Simulation summary

ScInS3 (Cmc21), In monovacancy, under the most favorable growth conditions for the defect by r2SCAN+rVV10 with HSE06 band edges -> ΔE_f(q = -3) with the Fermi energy at the VBM 6.15 eV
Ag2SnTeS2 (Imm2), Tb atom occupying an Ag lattice site, under the most favorable growth conditions for the defect by r2SCAN+rVV10 with HSE06 band edges (remark: further charges may be stable) -> ΔE_f(q = +2) with the Fermi energy at the VBM 0.71 eV
beta-zirconium nitride bromide, O atom occupying a N lattice site, under the most favorable growth conditions for the defect by r2SCAN+rVV10 with HSE06 band edges (remark: further charges may be stable) -> ΔE_f(q = +1) with the Fermi energy at the VBM -2.35 eV
post-perovskite magnesium metagermanate (Cmcm), Li atom occupying a Mg lattice site, under the most favorable growth conditions for the defect by r2SCAN with HSE06 band edges (remark: further charges may be stable) -> ΔE_f(q = 0) with the Fermi energy at the VBM 1.02 eV, ΔE_f(q = -1) with the Fermi energy at the VBM 2.36 eV
Ni2Sc2O7 (Fd-3m), interstitial H, in equilibrium with the host's decomposition products by r2SCAN with HSE06 band edges -> ΔE_f(q = +1) with the Fermi energy at the VBM -0.53 eV, ΔE_f(q = 0) with the Fermi energy at the VBM 1.44 eV
Ba4SeS3 (Cmmm), F atom occupying a S lattice site, crystallographic site 4e at (0.25, 0.25, 0), synthesis conditions most favoring the defect by r2SCAN+rVV10 with HSE06 band edges (remark: further charges may be stable) -> ΔE_f(q = +1) with the Fermi energy at the VBM -2.09 eV, ΔE_f(q = 0) with the Fermi energy at the VBM 0.87 eV
silicon carbide (SiC) (P3m1), vanadium atom occupying a Si lattice site, Wyckoff position 1b at (1/3, 2/3, 0.6), growth conditions that minimize the defect formation energy by r2SCAN with HSE06 band edges -> ΔE_f(q = +1) with the Fermi energy at the VBM 1.23 eV, ΔE_f(q = 0) with the Fermi energy at the VBM 2.75 eV, ΔE_f(q = -1) with the Fermi energy at the VBM 5.04 eV
scandium aluminate perovskite, Sc monovacancy, under the most favorable growth conditions for the defect by r2SCAN with HSE06 band edges -> ΔE_f(q = +2) with the Fermi energy at the VBM 3.17 eV, ΔE_f(q = +1) with the Fermi energy at the VBM 3.85 eV, ΔE_f(q = -2) with the Fermi energy at the VBM 7.80 eV, ΔE_f(q = -3) with the Fermi energy at the VBM 10.01 eV